DFT results

1. MnZnSi (P4/nmm): DFT-PBEsol (remark: not the ground state) cell volume 79.65 Å³, number of formula units Z 2
2. PbGe6S2Se5 (C2/m): DFT-PBEsol cell volume 611.2 Å³, number of atoms in the cell 28, volume per atom 21.83 Å³
3. UCo4In (F-43m): DFT-PBEsol unit cell volume (24 atoms) 322.9 Å³
4. P4N6O (Pnnm): DFT-PBEsol cell volume 289.6 Å³, number of formula units Z 2, volume per atom 13.16 Å³
5. BaMg3S4 (Pm-3m): DFT-PBE unit cell volume 184.8 Å³, number of atoms in the cell 8
6. NaFe2(PO4)2 (Pmma): r2SCAN+U volume of the unit cell 287.8 Å³, number of formula units Z 2, volume per atom 11.07 Å³
7. CdZnGa4O8 (F-43m): vdW-DF-cx cell volume 628.4 Å³, number of atoms in the cell 56
8. Sn4GeS4Se6 (P3m1): PET-OMAD-S+D3(BJ) (machine-learned potential) (remark: doubtful: it relaxed to a cell whose proportions differ from the given one's by over 8%) cell volume 327.8 Å³, number of formula units Z 1